Computed values

## HgCuH2F8 in P-1
r²SCAN+rVV10 results
formation energy: -1.46 eV/atom

## NiSbTe in P3m1
r²SCAN+rVV10 results
formation energy: -0.20 eV/atom

## MoHfZnO6 in Pnc2
r2SCAN results
formation energy: -2.50 eV/atom

## Cu2ScLaO2Te2 in P4mm
r2SCAN results
formation energy: -1.92 eV/atom

## NiAs-type NbS in P6_3/mmc
r2SCAN results
formation energy: -1.07 eV/atom

## ScCaTlBr6 in P-31c
r²SCAN+rVV10 results
formation energy: -1.83 eV/atom

## ordered LiCuSe0.5Te0.5 in P-6m2
r2SCAN results
formation energy: -0.61 eV/atom

## ScBO3 in P21
r2SCAN results
formation energy: -3.14 eV/atom

## Lu4N2S3 in C2/m
r2SCAN results
formation energy: -2.20 eV/atom

## MnCd4Te4Se in I-4
r²SCAN+rVV10 results
formation energy: -0.56 eV/atom

## CoScSiC in Pmc2_1
HSE06 results
formation energy: -0.01 eV/atom

## In3Ag8Ba3 in C2/m
r2SCAN results
formation energy: -0.28 eV/atom

## HfScB4 in P6/mmm
r2SCAN results
formation energy: -1.00 eV/atom

## CsAu3Ga4 in P4/mmm
r²SCAN+rVV10 results
formation energy: -0.21 eV/atom

## TaMnCo4 in F-43m
OFR2 results
formation energy: -0.17 eV/atom

## Al2ZnNi5 in Cmmm
SevenNet-l3i5 (machine-learned potential) results
formation energy: -0.47 eV/atom

## MgLiSb in F-43m
r2SCAN results
formation energy: -0.45 eV/atom

## TaSi3C4 in R3m
r2SCAN results
formation energy: -0.16 eV/atom

## Al3BSb4 in R3m
HSE06 results
formation energy: 0.01 eV/atom

## VNbSrO6 in C2/c
r2SCAN results
formation energy: -2.98 eV/atom

## ordered Hf0.5Zr0.5CuSn0.5Si0.5P in Pmm2, 1 + 1 superlattice
PET-MAD-S 1.6 (machine-learned potential) results
formation energy: -0.62 eV/atom

## Ti6GaC4 in Cmcm
r2SCAN results
formation energy: -0.90 eV/atom

## IrPTe in Pmn2_1
RPA@r²SCAN results
formation energy: -0.51 eV/atom

## Zn6CuV in Amm2
r2SCAN results
formation energy: -0.03 eV/atom

## InAs in I4/m
HSE06 results
formation energy: 0.13 eV/atom
lab value: InAs (F-43m): formation enthalpy = -58.6 kJ/mol (298 K)

## BiLuLi2Te4 in P2/m
PET-MAD-S 1.6 (machine-learned potential) results
formation energy: -1.02 eV/atom

## In2Ba6O in Fm-3m
r2SCAN results
formation energy: -0.88 eV/atom

## GaHg2AgS4 in I-42m
r²SCAN+D3(BJ) results
formation energy: -0.47 eV/atom

## SmFeSi in P4/nmm
r2SCAN results
formation energy: -0.52 eV/atom

## CoCs5SeO2 in P4/mmm
MS-PBEl results
formation energy: -1.02 eV/atom

## ordered Sn0.5Ge1.5SiN4 in R3m
PBEsol results
formation energy: -0.32 eV/atom

## Pb2CdS3 in Immm
PBEsol results
formation energy: -0.54 eV/atom